First-principles data

* AsTe (space group P-1), at 300 K: r²SCAN+rVV10 ω at 50% κph accumulation 27 1/cm, ω at 90% κph accumulation 67 1/cm
* In5Ir6Mn (space group Cmmm): DFT-r2SCAN average net Bader charge per Mn atom 0.99 e, average net Bader charge per Ir atom -0.92 e, average net Bader charge per In atom 0.91 e
* ReZrSe4, In(Re) center in a sheet, 1 in 6: DFT-HSE06 DOS within ~0.4 eV of EF 0.281 states/eV per atom
* KPI4 (space group C2): r²SCAN+rVV10 heat of formation -0.54 eV/atom